- Mg<sub>2</sub>RhIn<sub>3</sub> (R-3m): hybrid DFT (HSE06) conventional cell volume (hexagonal axes, 18 atoms) 380.2 Å³
- Rb<sub>3</sub>NaBe<sub>2</sub>F<sub>8</sub> (P-3m1): DFT (PBE) unit cell volume 226.0 Å³, number of formula units Z 1
- Mg2SnO2Se2 (Cm): SevenNet-l3i5 (machine-learned potential) unit cell volume (Z = 4) 626.4 Å³, volume per atom 22.37 Å³
- La<sub>4</sub>CoNi<sub>3</sub>O<sub>10</sub> (P-1): hybrid DFT (HSE06) unit cell volume (18 atoms) 229.8 Å³